- AgCuGeSe3 in Cc, N_Se center, 4a site (0.37, 0.07, 0.63), most favorable growth conditions for the defect: r2SCAN with HSE06 band edges formation energy ΔEf with the Fermi level at the center of the bandgap 2.52 eV
- LiZnInF6 in P4_2nm: r²SCAN mean Bader atomic volume of lithium 3.0 Å^3, mean Bader atomic volume of zinc 8.6 Å^3, mean Bader atomic volume of indium 11.2 Å^3, mean Bader atomic volume of fluorine 14.1 Å^3
- Y3NiIn2Ga3 in P31m, Al_Ga center, 1/9 substitution: r2SCAN+SOC (remark: doubtful: it includes the strain energy of another functional's geometry) ΔE_sub -0.07 eV
- Mg4ZnSe5 in R3m: SevenNet-l3i5 (machine-learned potential) C44 15.57 GPa, isotropic Poisson ratio (VRH) 0.325, aggregate compressional wave velocity VP 4.448 km/s, vt (polycrystal) 2.267 km/s, elastic Debye temperature θD 254.1 K
- Sr2AsN2 in C2/m: r²SCAN mean Bader atomic volume of strontium 19.8 Å^3, mean Bader atomic volume of arsenic 44.0 Å^3, mean Bader atomic volume of nitrogen 16.2 Å^3
- Ge3TiO8 in P2/m: PBEsol (remark: without LO-TO splitting) maximum zone-center phonon frequency (no LO-TO splitting) 809 cm⁻¹
- Sn6Ge5Si5 in P3m1, Sb substituting for Ge (site 3 of 5), 1 in 15: PBEsol ΔE_sub 0.54 eV
- FeCo4Ge3 in P4/mmm: PBEsol+DMFT long-time d-shell moment in the paramagnet (maximum over sites) 2.552 Bohr magnetons, largest instantaneous d-shell magnetic moment 2.760 Bohr magnetons
- YScTe2 in R3m: r2SCAN+rVV10 first-neighbor distance r(Sc–Te) 2.88 angstrom, first-neighbor distance r(Y–Te) 3.06 angstrom
- HgZn2Te3 in Cc: r2SCAN+rVV10 average electron effective mass 0.08 m_e
- VMoNi in P4/nmm: r²SCAN elastic modulus c11 363 GPa, elastic modulus c12 194 GPa, elastic modulus c13 154 GPa, elastic modulus c33 406 GPa, elastic modulus c44 89.1 GPa, elastic modulus c66 108 GPa
- MgTi3Ir4 in R-3m: r²SCAN first-neighbor distance r(Ti–Ir) 2.61 angstrom, first-neighbor distance r(Mg–Ir) 2.71 angstrom